r2SCAN on a learned potential's paths predicts that migration of the copper interstitial in Cu<sub>2</sub>ZnSiS<sub>4</sub> (space group Pc) (ion charge: 1, path: the easiest) has a diffusion energy barrier of 0.19 eV.
mBEEF gives Na<sub>2</sub>LiSb (space group P6<sub>3</sub>/mmc) a m<sub>h</sub>* (harmonic average over directions) of 0.524 mₑ.
r2SCAN predicts that sodalite-type Li<sub>4</sub>Be<sub>3</sub>(AsO<sub>4</sub>)<sub>3</sub>Cl has an EFG asymmetry parameter η at the As site of 0.00, an absolute value of eQV_zz/h at the arsenic nucleus of 4.49 MHz, a highest zero-field quadrupole resonance frequency of the As nuclei of 2.25 MHz, a main component V<sub>zz</sub> of the EFG tensor at O of 12.9 ×10²¹ V/m², an EFG asymmetry parameter η at the O site of 0.30 and an absolute value of eQV_zz/h at the oxygen nucleus of 7.96 MHz.
r2SCAN gives PtAg<sub>3</sub> (space group C2/m) a Pt 5d partial density of states at the Fermi level per eV per Pt atom of 0.41 and an Ag 4d partial density of states at the Fermi level per eV per Ag atom of 0.054.
r2SCAN gives Ca<sub>2</sub>GaSn (space group Amm2) a G-modulus of 31.5 GPa, an elastic modulus (E) of 75.8 GPa, a ν of 0.20, a D<sub>calc</sub> of 3.93 g/cm3, a K of 42.1 GPa and an elastic anisotropy index Aᵁ of 0.27.
PBEsol predicts that Mg2RuGe (space group P63/mmc) has an electron-phonon resistivity at 300 K of 31.1 μΩ·cm.
r2SCAN gives the (20-21) face of HfN (space group P6<sub>3</sub>/mmc) a γ<sub>surf</sub> of 2.22 J m-2.
r2SCAN predicts that La<sub>2</sub>Au<sub>3</sub>ZnGa<sub>4</sub> (space group P-4m2) has a DOS(E<sub>F</sub>) (with SOC) of 0.40 per eV per atom.
r2SCAN+rVV10 predicts that Tl3LaSc2Te6 (space group C2/m) has an absolute value of eQV_zz/h at the scandium nucleus of 2.17 MHz and a highest zero-field quadrupole resonance frequency of the Sc nuclei of 0.418 MHz.
r2SCAN+rVV10 gives K<sub>2</sub>CaZrSe<sub>4</sub> (space group P2/m) a potassium phonon band centre of 125 cm^-1, a calcium phonon band centre of 189 cm^-1, a zirconium phonon band centre of 138 cm^-1 and a selenium phonon band centre of 132 cm^-1.
r2SCAN+U gives NaCeMo<sub>2</sub>O<sub>8</sub> (space group I-4) a density of states effective mass for electrons of 4.4 mₑ, an effective DOS N<sub>c</sub> (T = 300 K) of 2.3e+20 per cm³, a gap to the next-higher conduction band in the same spin channel of 0.14 eV, an energy separation to the opposite-spin conduction band minimum of 0.00 eV, a hole density-of-states effective mass of 23 mₑ and an effective density of states at the valence band edge at room temperature of 2.7e+21 per cm³.
r2SCAN predicts that Ti<sub>3</sub>CN<sub>2</sub> (space group Immm) has a main component V<sub>zz</sub> of the EFG tensor at C of 0.26 ×10²¹ V/m², an EFG asymmetry parameter η at the C site of 0.24, a main component V<sub>zz</sub> of the EFG tensor at N of -0.29 ×10²¹ V/m², an EFG asymmetry parameter η at the N site of 0.25, an absolute value of eQV_zz/h at the nitrogen nucleus of 0.141 MHz and a highest zero-field quadrupole resonance frequency of the N nuclei of 0.114 MHz.
HSE06 predicts that the (11-22) face of LaCoSeO<sub>6</sub> (space group P312) (terminated by O over 2 O, from the bulk band edges) has a surface ionisation energy of 7.19 eV.
r2SCAN+rVV10 predicts that Sb<sub>2</sub>S<sub>3</sub> (space group P2<sub>1</sub>/c) has an elastic constant C<sub>46</sub> of 0.7 GPa.
r2SCAN with HSE06 band edges predicts that tin-site antimony in Mg<sub>2</sub>SnSiP<sub>4</sub> (space group I-4) has a FWHM at room temperature of the luminescence from hole capture by a centre of charge 0 of 0.30 eV.
r2SCAN with HSE06 band edges predicts that Mg on Ga's site in chalcopyrite CuGaSe2 (space group I-42d) (in the growth that favours it most) has a formation energy in the 0 charge state with the Fermi level at the valence band maximum of 0.77 eV and a formation energy in the -1 charge state with the Fermi level at the valence band maximum of 0.81 eV.
r2SCAN gives Y2(SO4)3 (space group R-3c) a distance to the convex hull of 0.0 meV per atom, an atomization energy per atom of 5.33 eV atom⁻¹ and a D<sub>calc</sub> of 2.66 g/cm3. In the lab, Y2(SO4)3 (phase not stated) shows a density of 2.612 g/cm³.
r2SCAN predicts that the (0 0 1) face of La<sub>2</sub>ScSi (space group I4/mmm) has an E<sub>vac</sub> − E<sub>F</sub> of 2.51 eV.
r2SCAN+U shifted to the HSE06 gap gives NiPaIrO<sub>6</sub> (space group P4<sub>2</sub>nm) a real part of the refractive index at 589 nm with the electric field perpendicular to c of 3.03 and a refractive index along the c axis at 589 nm of 3.05.
r2SCAN gives Nb<sub>2</sub>GaC (space group R-3m) an unscreened Drude ħω_p of 4.93 eV, an energy of the lowest-lying plasmon of 18.30 eV, an opaque-surface solar absorptance α<sub>sol</sub> of 43 %, a T<sub>vis</sub> of a 10 nm film of 25 %, a width of the hyperbolic frequency range of 0.00 eV and a mean ε2 over 800–2500 nm (interband only, no Drude term) of 35.
LDA gives HfSnS<sub>4</sub> (space group C2/m) (+3% (100) biaxial strain, out-of-plane dimension fixed) a calculated E<sub>gap</sub> of 0.00 eV.
r2SCAN predicts that the (100) surface of CaSc4Rh5 (space group P4/mmm) (ending in CaSc4 over 5 Rh and, on the other side, ending in 5 Rh over CaSc4) has a mean surface energy γ of 2.16 J m-2 and a half the trace of the mean surface stress tensor (tensile positive) of 0.3 N/m.
r2SCAN+rVV10 gives LaAg<sub>3</sub>SnO<sub>5</sub> (space group P2<sub>1</sub>/c) a D<sub>calc</sub> of 7.51 g/cm3, a formation energy ΔE<sub>cp</sub> relative to the most competing phases of 53 meV per atom and an atomization energy per atom of 4.75 eV atom⁻¹.
r2SCAN+rVV10 gives Pb<sub>6</sub>H<sub>18</sub>F<sub>2</sub>N<sub>2</sub>Pd (space group C2/m) a m<sub>h</sub>* (harmonic average over directions) of 0.575 mₑ.